We ran r2SCAN on Ta$_{6}$C$_{3}$N (space group R3) and found that its colour CIELAB (L*) is 78, its colour CIELAB (a*) is -1 and its colour CIELAB (b*) is 4.
When WMoSi$_{4}$ (space group C2/m) is calculated with r2SCAN, the colour CIELAB (L*) is 74, the colour CIELAB (a*) is 0.00, the colour CIELAB (b*) is -6 and the colour CIELAB (C*) is 6.
We ran r2SCAN on Sr$_{2}$MgPtO$_{6}$ (space group Fm$\bar{3}$m) and found that its colour CIELAB (L*) is 33, its colour CIELAB (a*) is 20, its colour CIELAB (b*) is 5 and its colour CIELAB (C*) is 21.
We ran r2SCAN on Fe5Pt4 (space group I4/mmm) and found that its colour CIELAB (L*) is 82, its colour CIELAB (a*) is 1, its colour CIELAB (b*) is -1 and its colour CIELAB (C*) is 1.
We ran r2SCAN on Sr$_{3}$ZnIn (space group Cmcm) and found that its colour CIELAB (L*) is 80, its colour CIELAB (a*) is 8, its colour CIELAB (b*) is 1 and its colour CIELAB (C*) is 8.
When Pd$_{6}$Cu$_{2}$Zn (space group Fmmm) is calculated with r2SCAN, the colour CIELAB (L*) is 83, the colour CIELAB (a*) is 1, the colour CIELAB (b*) is 6 and the colour CIELAB (C*) is 6.
We ran r2SCAN on La$_{2}$Ir$_{5}$P$_{3}$ (space group Ibam) and found that its colour CIELAB (L*) is 75, its colour CIELAB (a*) is -1, its colour CIELAB (b*) is 8 and its colour CIELAB (C*) is 8.
When Cs$_{3}$Cu$_{2}$CdBr$_{9}$ (space group P$\bar{3}$m1) is calculated with r2SCAN+U+rVV10, the colour CIELAB (L*) is 21, the colour CIELAB (a*) is 12, the colour CIELAB (b*) is -23 and the colour CIELAB (C*) is 26.
When SrZrBi$_{2}$ (space group R$\bar{3}$m) is calculated with r2SCAN+rVV10, the colour CIELAB (L*) is 65, the colour CIELAB (a*) is 0.00, the colour CIELAB (b*) is -7 and the colour CIELAB (C*) is 7.
We ran r2SCAN on La$_{3}$Rh$_{9}$GeB$_{2}$ (space group P$\bar{3}$m1) and found that its colour CIELAB (L*) is 78, its colour CIELAB (a*) is 0.00, its colour CIELAB (b*) is 4 and its colour CIELAB (C*) is 4.
When Ba3Ga5 (space group Cmcm) is calculated with r2SCAN, the colour CIELAB (L*) is 74, the colour CIELAB (a*) is 1, the colour CIELAB (b*) is -4 and the colour CIELAB (C*) is 4.
We ran r2SCAN on SrCaCuSi$_{3}$ (space group Fmmm) and found that its colour CIELAB (L*) is 69, its colour CIELAB (a*) is -1, its colour CIELAB (b*) is -5 and its colour CIELAB (C*) is 5.